Computed values

HISS+SOC run on ordered Ba3Mg0.5Zn0.5Se4 (space group R32) finished: unit cell volume (hexagonal axes) = 1576 Å³, number of atoms in the cell = 48